{"formula": "CsAgO2", "sg": "Cmcm", "xc": "G0W0+BSE", "exciton binding energy (lowest direct state) [eV]": 2.015, "excitation energy of the lowest-lying bright excitonic state [eV]": 3.506}
{"formula": "Br1 C2 N1 O1", "sg": "P-1, no. 2", "case": "3 GPa", "xc": "HSE06+BSE", "exciton binding energy (lowest direct state) [eV]": 2.584, "excitation energy of the lowest-lying bright excitonic state [eV]": 2.819}
{"formula": "RbNbO3", "sg": "R3m", "case": "on the lattice of KNbO3", "xc": "HSE06+BSE", "exciton binding energy (lowest direct state) [eV]": 0.460, "excitation energy of the lowest-lying bright excitonic state [eV]": 4.006, "589 nm refractive index with excitonic contributions included": 2.378}
{"formula": "N3 Rb1", "sg": "P4/mmm, no. 123", "case": "with the lattice vectors of KN3", "xc": "HSE06+BSE", "exciton binding energy (lowest direct state) [eV]": 2.736}
{"formula": "K2NiF4-type Rb2ZnF4", "sg": "I4/mmm, no. 139", "xc": "G0W0+BSE", "exciton binding energy (lowest direct state) [eV]": 2.262, "excitation energy of the lowest-lying bright excitonic state [eV]": 8.393, "589 nm refractive index with excitonic contributions included": 1.453}
{"formula": "C2 Cu1 N3", "sg": "Cmcm, no. 63", "case": "+2% (001) biaxial strain, out-of-plane dimension fixed", "xc": "HSE06+BSE", "exciton binding energy (lowest direct state) [eV]": 0.901, "excitation energy of the lowest-lying bright excitonic state [eV]": 3.283, "589 nm refractive index with excitonic contributions included": 2.224}
{"formula": "Cl1 Ga1 S1", "sg": "P21/m, no. 11", "xc": "HSE06+BSE", "exciton binding energy (lowest direct state) [eV]": 0.993, "excitation energy of the lowest-lying bright excitonic state [eV]": 3.592, "589 nm refractive index with excitonic contributions included": 2.097}
{"formula": "Au1 Ga1 S2", "sg": "P42/m, no. 84", "case": "with the lattice vectors of AuAlS2", "xc": "HSE06+BSE", "exciton binding energy (lowest direct state) [eV]": 0.680, "excitation energy of the lowest-lying bright excitonic state [eV]": 3.723, "589 nm refractive index with excitonic contributions included": 2.307}
{"formula": "Na2 O4 Te1", "sg": "I-42m, no. 121", "xc": "HSE06+BSE", "exciton binding energy (lowest direct state) [eV]": 2.925, "excitation energy of the lowest-lying bright excitonic state [eV]": 2.996}
{"formula": "La1 Lu1 O3", "sg": "R-3, no. 148", "xc": "HSE06+BSE", "remark": "doubtful", "exciton binding energy (lowest direct state) [eV]": 0.554, "excitation energy of the lowest-lying bright excitonic state [eV]": 5.291, "589 nm refractive index with excitonic contributions included": 2.097}
{"formula": "monoclinic AlNbO4", "sg": "C2/m", "xc": "HSE06+BSE", "exciton binding energy (lowest direct state) [eV]": 1.082, "excitation energy of the lowest-lying bright excitonic state [eV]": 4.440, "589 nm refractive index with excitonic contributions included": 2.083}
{"formula": "Cu1 Na2 O2 Rb1", "sg": "I4mm, no. 107", "xc": "HSE06+BSE", "exciton binding energy (lowest direct state) [eV]": 1.531}
{"formula": "scheelite-type CaMoO4", "xc": "HSE06+BSE", "exciton binding energy (lowest direct state) [eV]": 1.368, "excitation energy of the lowest-lying bright excitonic state [eV]": 3.847, "589 nm refractive index with excitonic contributions included": 2.106, "measured": "refractive index = 1.97 (powellite, at 589 nm, anisotropic crystal)"}
{"formula": "LuSbO3", "sg": "R3m", "xc": "HSE06+BSE", "remark": "doubtful", "exciton binding energy (lowest direct state) [eV]": 0.646, "excitation energy of the lowest-lying bright excitonic state [eV]": 4.324, "589 nm refractive index with excitonic contributions included": 2.069}
{"formula": "ordered Mg0.8Zn0.2O", "sg": "I4/mmm, no. 139", "case": "12 GPa", "xc": "HSE06+BSE", "exciton binding energy (lowest direct state) [eV]": 0.478, "excitation energy of the lowest-lying bright excitonic state [eV]": 5.731, "589 nm refractive index with excitonic contributions included": 1.842}
{"formula": "Ba1 C2 O6 Zn1", "sg": "R-3m, no. 166", "xc": "HSE06+BSE", "exciton binding energy (lowest direct state) [eV]": 1.536, "589 nm refractive index with excitonic contributions included": 1.756}